Calculated properties

r2SCAN meta-GGA predicts that MgRu5 (Pm) has a net magnetic moment of 0.00 μB per formula unit.
PW91 gives VZrHfO6 (P3m1) (remark: another spin order may be lower) a net moment m per formula unit of 1.00 Bohr magnetons.
r²SCAN+rVV10 predicts that La3Mg7In4 (C2/m) has a magnetic moment of 0.00 μB/formula unit.
HSE06 hybrid DFT predicts that Fe3MnS4 (P-42m) (remark: another spin order may be lower) has a net magnetic moment of 1.00 μB per formula unit.
r2SCAN meta-GGA predicts that SnCdLi2 (Fm-3m) has a net moment of 0.00 μB/formula unit.
r²SCAN+rVV10 gives KRhTe2 (R-3m) a M_tot of 0.00 μB per formula unit.
DFT (PBEsol) gives GaInFe6B (P-6) (remark: another spin order may be lower) a total magnetic moment of 13.31 μB/formula unit.
r2SCAN meta-GGA predicts that AlBeCo (P4/nmm) has a net moment of 0.00 μB/formula unit.